DFT results

According to HSE06, a (11-20) slab of AlBNP in P3m1 (d_slab = 4.7 Å) has a surface energy σ of 1.49 J m⁻². At the r2SCAN level, a (010) slab of dicalcium stannate (Ca2SnO4) in Pbam shows a surface energy σ of 1.44 J m⁻².